Simulation summary

r2SCAN + spin-orbit coupling run on B₁₀Ba₂H₂Na₂O₁₉ (space group C2, no. 5), holes (remark: The holes are so heavy that they may hop rather than move in bands, which the calculation assumes) finished: Seebeck coefficient at 300 K (doping 1e+18 per cm³) = 738 μV/K, Seebeck coefficient at 300 K (doping 1e+19 per cm³) = 539 μV/K, Seebeck coefficient at 300 K (doping 1e+20 per cm³) = 341 μV/K, Seebeck coefficient at 300 K (doping 1e+21 per cm³) = 137 μV/K
HSE06 run on elpasolite Cs₂ErF₆Na, holes (remark: The holes are so heavy that they may hop rather than move in bands, which the calculation assumes) finished: Seebeck coefficient at 300 K (doping 1e+18 per cm³) = 890 μV/K, Seebeck coefficient at 300 K (doping 1e+19 per cm³) = 691 μV/K, Seebeck coefficient at 300 K (doping 1e+20 per cm³) = 493 μV/K, Seebeck coefficient at 300 K (doping 1e+21 per cm³) = 296 μV/K
HSE06 + spin-orbit coupling run on Ca₅N₆Si₂ (space group C2/m, no. 12), holes finished: Seebeck coefficient at 300 K (doping 1e+18 per cm³) = 622 μV/K, Seebeck coefficient at 300 K (doping 1e+19 per cm³) = 424 μV/K, Seebeck coefficient at 300 K (doping 1e+20 per cm³) = 231 μV/K, Seebeck coefficient at 300 K (doping 1e+21 per cm³) = 75 μV/K
r2SCAN + spin-orbit coupling run on lanthanum(III) phosphate (space group P6₂22, no. 180), electron transport (remark: The electrons are so heavy that they may hop rather than move in bands, which the calculation assumes) finished: Seebeck coefficient at 300 K (doping 1e+18 per cm³) = -860 μV/K, Seebeck coefficient at 300 K (doping 1e+19 per cm³) = -661 μV/K, Seebeck coefficient at 300 K (doping 1e+20 per cm³) = -463 μV/K, Seebeck coefficient at 300 K (doping 1e+21 per cm³) = -265 μV/K